Computed values

FeMnCsF6 (space group Imma)
functional: r2SCAN
volume of the unit cell: 586.4 Å³
number of atoms in the cell: 36

Nb2O5 (space group P2/m)
functional: SevenNet-0+D3(BJ) (machine-learned potential)
volume of the unit cell (7 atoms): 99.85 Å³
volume per atom: 14.26 Å³

ThNF (space group R-3m)
functional: r²SCAN+D4
volume of the unit cell (hexagonal axes): 280.8 Å³
number of atoms in the cell: 18

TcCu2Br6 (space group R-3)
functional: r²SCAN+rVV10
volume of the unit cell (hexagonal axes, 27 atoms): 677.4 Å³

AcOsSiH (space group P4/nmm)
functional: r2SCAN
volume of the unit cell (Z = 2): 148.2 Å³
volume per atom: 18.53 Å³

La2LiSbO6 (space group R-3)
functional: PBEsol
volume of the unit cell (hexagonal axes, Z = 3): 373.8 Å³

Mg(OH)2·3H2O (space group Cc)
functional: r²SCAN+rVV10
volume of the unit cell (Z = 4): 396.5 Å³
volume per atom: 7.080 Å³

Co2CrGe Heusler alloy
functional: PBEsol
volume of the unit cell (16 atoms): 181.3 Å³